DFT results

Q: What does DFT (r2SCAN) give for NiSmB3C [I-42m, tetragonal]?
A: The volume of the unit cell is 475.7 Å³ and the number of atoms in the cell is 48.

Task: estimate the PET-OMat-S (machine-learned potential) result for MnCo [Pm-3m].
Answer: volume of the unit cell (Z = 1) 23.16 Å³

Task: estimate the DFT (r2SCAN) result for CrNi4Cu intermetallic [P4/mmm, tetragonal].
Answer: volume of the conventional unit cell 65.82 Å³ and number of formula units Z 1

Task: estimate the DFT (r2SCAN) result for Sc2Pt2Zn intermetallic [P4/mbm, tetragonal].
Answer: unit-cell volume (Z = 2) 182.0 Å³

Q: What does DFT-PBEsol give for In5As2Sb3 [C2/m]?
A: The cell volume V is 509.8 Å³ and the number of formula units Z is 2.

Q: What does DFT-PBEsol give for HfTiCN [R3m]?
A: The volume of the unit cell (hexagonal axes) is 257.6 Å³ and the number of atoms in the cell is 24.

Task: estimate the r2SCAN+rVV10 result for La2WO7 [P21, monoclinic].
Answer: volume of the conventional unit cell (Z = 2) 256.4 Å³

Task: estimate the MACE-MPA-0 (machine-learned potential) result for the barium tantalum oxide Ba2Ta15O32 [R-3, rhombohedral].
Answer: volume of the conventional unit cell (hexagonal axes) 1920 Å³ and number of atoms in the cell 147

Q: What does r2SCAN+rVV10 give for Ge [P-4m2, tetragonal]?
A: The cell volume (11 atoms) is 245.1 Å³.

Task: estimate the DFT (r2SCAN) result for BaPtZn intermetallic [P63/mmc, hexagonal].
Answer: volume of the conventional unit cell (Z = 2) 156.4 Å³

Q: What does PET-MAD-S 1.6 (machine-learned potential) give for PbZn3Se2Te2 [Amm2]?
A: The cell volume is 450.8 Å³ and the number of atoms in the cell is 16.

Task: estimate the PET-OMat-S+D3(BJ) (machine-learned potential) result for the cadmium sulfide CdS [P63mc, hexagonal].
Answer: unit-cell volume 201.6 Å³ and number of atoms in the cell 8

Q: What does r2SCAN-L give for Ba4N2S [Fd-3m, cubic]?
A: The unit cell volume is 1742 Å³, the number of atoms in the cell is 56 and the volume per atom is 31.11 Å³.

Q: What does DFT (r2SCAN) give for La2PdPt4Zn3 intermetallic [P-4m2, tetragonal]?
A: The conventional cell volume is 191.8 Å³, the number of formula units Z is 1 and the volume per atom is 19.18 Å³.

Q: What does DFT (r2SCAN) give for Be4SO3 [Amm2]?
A: The volume of the conventional unit cell is 142.2 Å³ and the number of formula units Z is 2.

Q: What does DFT (r2SCAN) give for anti-Ruddlesden-Popper Ca4Sb2O [I4/mmm]?
A: The cell volume is 357.4 Å³ and the number of formula units Z is 2.

Q: What does DFT-PBEsol give for TaNb2Mo4W4 intermetallic [C2/m, monoclinic]?
A: The cell volume V (22 atoms) is 351.4 Å³.

Q: What does DFT-PBEsol give for the iron antimonide FeSb2 [Pnnm, orthorhombic]?
A: The unit cell volume is 116.0 Å³ and the number of atoms in the cell is 6.

Task: estimate the PET-OMat-S (machine-learned potential) result for CaNiCu2 intermetallic [R3m, rhombohedral].
Answer: unit-cell volume (hexagonal axes, Z = 3) 212.8 Å³

Task: estimate the r2SCAN+rVV10 result for SrGaZrN3 [R3m].
Answer: unit cell volume (hexagonal axes) 243.4 Å³, number of formula units Z 3 and volume per atom 13.52 Å³

Q: What does DFT-PBEsol give for the hafnium rhodium silicide HfRhSi [Pnma, orthorhombic]?
A: The conventional cell volume (Z = 4) is 184.8 Å³.

Task: estimate the vdW-DF3-opt2 result for AlB2-type VB2 [P6/mmm, hexagonal].
Answer: cell volume 23.28 Å³ and number of atoms in the cell 3

Task: estimate the DFT (LDA) result for Hf2AlTiC4 [Pmmm].
Answer: volume of the unit cell (Z = 1) 87.92 Å³ and volume per atom 10.99 Å³

Q: What does DFT-PBEsol give for Si2Te3 [P1]?
A: The cell volume is 260.2 Å³, the number of formula units Z is 2 and the volume per atom is 26.02 Å³.